DFT results

niobium(IV) carbide (space group F-43m, no. 216); GGA-PBE; volume of the unit cell: 112.6 Å³; number of formula units Z: 4
MnFe2Co (space group I4/mmm); r²SCAN; cell volume (Z = 2): 93.92 Å³; volume per atom: 11.74 Å³
α-cobalt metal (space group P6_3/mmc, no. 194); LDA; volume of the conventional unit cell (2 atoms): 20.02 Å³; volume per atom: 10.01 Å³
Sc4AlGa3 (space group Cm); HSE; unit cell volume: 316.6 Å³; number of atoms in the cell: 16
hafnium(IV) telluride (space group P6_3/mmc, no. 194); rev-vdW-DF2; cell volume V: 181.4 Å³; number of formula units Z: 2
elemental manganese (space group I4/mmm, no. 139); WC; volume of the conventional unit cell (2 atoms): 21.42 Å³
Mg3Pd13Si2 (magnesium palladium silicide) (space group P4/mmm, no. 123); r²SCAN; unit cell volume (18 atoms): 274.7 Å³
In5Sn2Bi4 (space group P2/m); GGA-PBEsol; unit cell volume: 306.9 Å³; number of atoms in the cell: 11
baddeleyite-type hafnium dioxide; GGA-PBEsol; unit-cell volume: 137.5 Å³; number of atoms in the cell: 12; volume per atom: 11.46 Å³
Hf3Ta5N8 (hafnium tantalum nitride) (space group Amm2, no. 38); r²SCAN; cell volume (Z = 2): 349.9 Å³; volume per atom: 10.93 Å³
intermetallic La2AuAg3 (space group Pmm2, no. 25); GGA-PBEsol; unit cell volume (6 atoms): 141.3 Å³
Al3Ga4N4P3 (space group Imm2); rev-vdW-DF2; unit cell volume: 414.9 Å³; number of formula units Z: 2